According to TPSS, Fe13Sn3 in Pm-3m, #221 has a net magnetic moment of 29.29 μB per formula unit.
According to r2SCAN, SbScSr in I4/mmm, #139 (remark: the magnetic order is undecided) has a net magnetic moment of 0.80 μB per formula unit.
At the HSE06 level, MnSbF8 in C2 shows a net magnetic moment of 0.00 μB per formula unit.
According to r2SCAN+U, Ni2O4Zr in Pc, #7 (remark: the magnetic order is undecided) has a net magnetic moment of 0.80 μB per formula unit.
At the HSE06+D3 level, CoGaS5Ta in P3m1, #156 (remark: the magnetic order is undecided) shows a net magnetic moment of 0.78 μB per formula unit.
According to LDA (VWN), RuPt6Ni in P4/mmm has a net magnetic moment of 0.37 μB per formula unit.
At the r2SCAN level, AuTlPb in Fmmm shows a net magnetic moment of 0.00 μB per formula unit.
At the r2SCAN level, Cu5Li3S5 in P3m1, #156 shows a net magnetic moment of 0.00 μB per formula unit.
At the r2SCAN level, AgNbS2 in P6_3/mmc, #194 shows a net magnetic moment of 0.00 μB per formula unit.
At the rev-vdW-DF2 level, Cr2Ga2S5Se in Cm, #8 (remark: another spin order may be lower) shows a net magnetic moment of 6.0 μB per formula unit.
According to r2SCAN, As2K3Mn in Ibam, #72 has a net magnetic moment of 4.00 μB per formula unit.
According to r2SCAN, LuYS3 in Cmcm has a net magnetic moment of 0.00 μB per formula unit.
According to PBEsol, N2TiV in P-3m1, #164 (remark: doubtful) has a net magnetic moment of 0.26 μB per formula unit.
At the PBEsol level, LaCu4 in I-4m2 shows a net magnetic moment of 0.00 μB per formula unit.
At the r2SCAN level, Ag3AsCl6 in P21 shows a net magnetic moment of 0.00 μB per formula unit.
According to PBE, Mn2NiO6Sn in R3, #146 (remark: not the ground state; doubtful) has a net magnetic moment of 9.59 μB per formula unit.
According to r2SCAN+rVV10, MgNb2RuSe6 in Pmn2_1, #31 (remark: the magnetic order is undecided) has a net magnetic moment of 0.08 μB per formula unit.
According to r2SCAN, AgAl3Y2 in Cm, #8 has a net magnetic moment of 0.55 μB per formula unit.
According to r2SCAN+rVV10, AlMn6Pt in Pm-3, #200 (remark: another spin order may be lower) has a net magnetic moment of 22.64 μB per formula unit.
According to r2SCAN+U+rVV10, Ba16CdI48Mn7 in P-1, #2 (remark: the magnetic order is undecided) has a net magnetic moment of 5.00 μB per formula unit.
At the r2SCAN level, MoAs2P2 in C2/c shows a net magnetic moment of 0.00 μB per formula unit.
At the r2SCAN+rVV10 level, Na3LuCl6 in P21/c shows a net magnetic moment of 0.00 μB per formula unit.
According to r2SCAN, CdGeSr in Pnma, #62 has a net magnetic moment of 0.00 μB per formula unit.
According to r2SCAN, AgHfSn2 in P4/nmm, #129 has a net magnetic moment of 0.00 μB per formula unit.
At the r2SCAN+U level, C2CuMnO6 in P-1, #2 shows a net magnetic moment of 0.00 μB per formula unit.
At the r2SCAN level, C2Cr2Mn in Cmcm, #63 shows a net magnetic moment of 0.00 μB per formula unit.
At the r2SCAN level, HfO32Sn16Ti7 in I222, #23 shows a net magnetic moment of 0.00 μB per formula unit.
According to PBE, Hf3Ir3Ge2 in Cmcm has a net magnetic moment of 0.00 μB per formula unit.
According to r2SCAN, Bi2LiPd2 in P-6m2, #187 has a net magnetic moment of 0.00 μB per formula unit.
At the rVV10 level, MoS4Se2Te2Zr3 in P1, #1 (remark: doubtful: it relaxed to a cell whose proportions differ from the given one's by over 8%; another spin order may be lower) shows a net magnetic moment of 1.95 μB per formula unit.
According to PBEsol, CaCoFeGeSi in P4mm, #99 (remark: another spin order may be lower) has a net magnetic moment of 0.90 μB per formula unit.
According to r2SCAN, GeMnZr in Pnma, #62 has a net magnetic moment of 0.00 μB per formula unit.